First-principles data

rhombohedral BiSbTe$_3$ [R3m] was studied in vdW-DF-cx, where its depth of the highest occupied state below the vacuum level in an isolated layer equals 5.191 eV, its isolated-layer net areal moment density m/A equals 0 μB per nm², its calculated ΔE (lowest direct gap − fundamental gap, free-standing 1L) equals 0.23 eV and its calculated E$_g$(monolayer) − E$_g$(bulk) equals 0.71 eV.